| Crystal | Symmetry | Theory | Result |
|---|---|---|---|
| Mo$_2$PtReSe$_8$ | P2/m, monoclinic | r²SCAN+rVV10 | volume of the conventional unit cell 252.5 Å³; number of atoms in the cell 12 |
| Mo$_4$Ta$_2$Ti | C2/m, monoclinic | DFT-PBEsol | volume of the unit cell 223.7 Å³; number of formula units Z 2 |